{"compound": "KF", "space_group": "No. 221", "method": "r2SCAN", "elastic shear modulus [GPa]": 21.7, "elastic modulus [GPa]": 55.7, "Poisson's coefficient ν": 0.28, "mass density [g/cm3]": 3.00, "B [GPa]": 42.7, "elastic anisotropy index Aᵁ": 2.5, "expt.": "bulk modulus = 37 GPa (B2, isothermal, high-pressure phase, extrapolated to zero pressure, static compression); KF (Fm-3m): shear modulus = 16 GPa, Young's modulus = 41 GPa, density = 2.5 g/cm³ (specific gravity); KF (rock salt, Fm-3m): Poisson's ratio = 0.27 (298 K, Hill average of single-crystal constants, ultrasonic pulse)"}
{"compound": "o-LiMnO2", "method": "r2SCAN+U shifted to the HSE06 gap", "lowest photon energy with direct absorption coefficient α_dir ≥ 1 μm⁻¹ [eV]": 3.60, "calculated absorption onset relative to the band gap [eV]": 0.29, "lowest photon energy with direct absorption coefficient α_dir ≥ 10 μm⁻¹ [eV]": 4.99, "direct contribution to the absorption coefficient at 589 nm [per μm]": 0.00, "ideal PCE at 0.5 μm absorber thickness (direct transitions only) [%]": 0.9}
{"compound": "Ba2In3Sn", "space_group": "No. 8", "method": "r2SCAN", "electron-phonon coupling constant λ": 0.574, "mean free path of electrons at room temperature [nm]": 3.584}
{"compound": "ScMnGa", "space_group": "No. 74", "method": "r2SCAN", "magnitude of the Mn quadrupole coupling constant [MHz]": 12.7, "highest-frequency Mn NQR line [MHz]": 3.42, "gallium electric field gradient (Vzz) [×10²¹ V/m²]": 6.35, "asymmetry parameter η of the Ga EFG tensor": 0.15, "magnitude of the Ga quadrupole coupling constant [MHz]": 26.3, "highest-frequency Ga NQR line [MHz]": 13.2}
{"compound": "PAt3O4", "space_group": "No. 13", "method": "r2SCAN+rVV10", "mass density [g/cm3]": 6.26, "energy above the convex hull of competing phases [meV/atom]": -76}
{"compound": "C5H7Cl3N2O", "space_group": "No. 14", "method": "r2SCAN+rVV10", "nearest-neighbour bond length d(H–Cl) [Å]": 2.12}
{"compound": "WPt2Ni", "space_group": "No. 119", "method": "PBEsol", "lowest optical phonon frequency at Γ (imaginary shown as negative) [cm^-1]": 128.2, "phonon-limited basal-plane resistivity at room temperature [uOhm cm]": 13.72, "phonon-limited resistivity along the c axis at room temperature [uOhm cm]": 33.92, "electron-phonon coupling constant λ": 0.318, "mean free path of electrons at room temperature [nm]": 6.447}
{"compound": "LiLaGe2", "space_group": "Pnma", "method": "r2SCAN", "orbital-resolved DOS at EF for La 5d (eV⁻¹ per La atom)": 0.50, "orbital-resolved DOS at EF for La 4f (eV⁻¹ per La atom)": 0.062, "orbital-resolved DOS at EF for Ge 4s (eV⁻¹ per Ge atom)": 0.014, "orbital-resolved DOS at EF for Ge 4p (eV⁻¹ per Ge atom)": 0.16}
{"compound": "Ge5Te4Se", "space_group": "No. 139", "method": "r2SCAN+rVV10", "formation enthalpy [eV atom⁻¹]": 0.0}
{"compound": "Rb2CuVCl6", "space_group": "No. 164", "method": "r2SCAN+U+rVV10", "rubidium electric field gradient (Vzz) [×10²¹ V/m²]": 1.24, "asymmetry parameter η of the Rb EFG tensor": 0.00, "magnitude of the Rb quadrupole coupling constant [MHz]": 3.99, "highest-frequency Rb NQR line [MHz]": 1.99, "copper electric field gradient (Vzz) [×10²¹ V/m²]": 6.86, "asymmetry parameter η of the Cu EFG tensor": 0.00}
{"compound": "La2CoAlO6", "space_group": "No. 148", "method": "r2SCAN", "mass density [g/cm3]": 7.00, "energy above the convex hull of competing phases [meV/atom]": 1, "cohesive energy per atom [eV atom⁻¹]": 6.41}
{"compound": "Fr3Bi2Cl9", "space_group": "No. 164", "method": "r2SCAN shifted to the HSE06 gap+SOC", "refractive index in the long-wavelength limit": 1.96, "optical dielectric constant": 3.86, "n at 589 nm": 2.07, "long-wavelength refractive-index anisotropy": 0.001, "birefringence at 589 nm": 0.001, "νd": 9.1}
{"compound": "BeZnSn2As4", "space_group": "No. 82", "method": "r2SCAN+SOC", "remark": "The undoped crystal's own electrons and holes change the coefficient by 10 μV/K or more up to 10¹⁸ per cm³ at 900 K, and the second set's often at heavier doping and lower temperature too. Those values hang on the gap, and on giving electrons and holes the same relaxation time. r2SCAN usually makes a gap too narrow. HSE06 gives these bands a gap of 1.09 eV", "undoped electrical conductivity over relaxation time along the a axis at 600 K [×10¹⁸ per Ω m s]": 0.0035, "undoped electrical conductivity over relaxation time along the a axis at 900 K [×10¹⁸ per Ω m s]": 0.079, "intrinsic σ/τ along c at 600 K [×10¹⁸ per Ω m s]": 0.0024, "intrinsic σ/τ along c at 900 K [×10¹⁸ per Ω m s]": 0.051}
{"compound": "RbCu2VS4", "space_group": "Ama2", "system": "Dy on Cu's site, site 4b at 0.25 0.4 0.25", "method": "r2SCAN with HSE06 band edges", "remark": "further charges may be stable; 4f levels left out", "(+/2+) charge transition level above the VBM [eV]": 0.58, "(+/2+) charge transition level below the CBM [eV]": 1.57}
{"compound": "RbBe2VF8", "space_group": "No. 148", "method": "r2SCAN+U", "Curie point Tc [K]": 0.22, "T_MFA [K]": 0.45, "Curie–Weiss temperature [K]": 0.45, "width of the magnon spectrum [meV]": 0.18}
{"compound": "an amorphous solid of 22.8% PbO, 5.8% Bi2O3, 13.0% Al2O3, 58.5% SiO2 by moles", "method": "r2SCAN+rVV10", "remark": "a learned potential made the glass", "mean Born charge of Al [e]": 2.72, "mean Born charge of Bi [e]": 3.64, "mean Born charge of O [e]": -1.89, "mean Born charge of Pb [e]": 2.85, "mean Born charge of Si [e]": 3.28}
{"compound": "Hf2Zr3Zn", "space_group": "No. 123", "method": "r2SCAN", "hafnium electric field gradient (Vzz) [×10²¹ V/m²]": 1.74, "asymmetry parameter η of the Hf EFG tensor": 0.00, "magnitude of the Hf quadrupole coupling constant [MHz]": 142, "highest-frequency Hf NQR line [MHz]": 30.3, "zinc electric field gradient (Vzz) [×10²¹ V/m²]": -1.86, "asymmetry parameter η of the Zn EFG tensor": 0.00}
{"compound": "Ba3Sc2Cu2O5S2", "space_group": "No. 139", "system": "-2.25% uniaxial strain along [001]", "method": "r2SCAN+D3(BJ)-ATM", "lowest optical phonon frequency at Γ (imaginary shown as negative) [cm^-1]": 45.94, "average ε∞": 5.397, "zero-frequency electronic refractive index (directional average)": 2.323}
{"compound": "CoHgF2", "space_group": "No. 166", "system": "spins up-up-down-down", "method": "r2SCAN", "calculated band gap [eV]": 0.0}
{"compound": "Fmmm Cs2P3(001) on 4H SiC(10-10)", "method": "r2SCAN+rVV10 with HSE06 band edges", "valence band offset (Cs2P3 relative to SiC) [eV]": 1.70, "conduction band offset (Cs2P3 relative to SiC) [eV]": -0.05}
{"compound": "Sr6Sb2AsP", "space_group": "No. 14", "method": "r2SCAN+rVV10 and r2SCAN", "mean polar LO phonon energy [meV]": 16}
{"compound": "C9H5NO3", "space_group": "Pbcn", "method": "r2SCAN+rVV10", "b-axis electron effective mass [m_0]": 2.3, "electron m* (∥ c) [m_0]": 3.6, "electron effective mass me* along the a direction [m_0]": 7.5}
{"compound": "wurtzite AlN", "method": "HSE06+D3", "calculated direct gap Eg^dir [eV]": 5.83, "mass density [g/cm3]": 3.36, "expt.": "band gap = 6.2 eV (adamantine, 300 K), density = 3.2 g/cm³ (hexagonal)"}
{"compound": "AgCu5Zn4", "space_group": "No. 123", "method": "LDA", "remark": "doubtful: it includes the strain energy of another functional's geometry", "formation enthalpy [eV atom⁻¹]": -0.1}